DFT results

alpha′-Ag3In (Pm-3m) | HSE12 (remark: doubtful: the k-mesh, or the interpolation on it, may be too coarse) | density of states N(E) averaged over approximately E_F ± 0.2 eV: 0.232 states/eV per atom | average Fermi velocity: 15.01 10⁵ m/s
MgYPdAu, (110) film, ~12 Å thick, outermost Au replaced by Cu | r2SCAN | density of states N(E) averaged over approximately E_F ± 0.2 eV: 0.587 states/eV per atom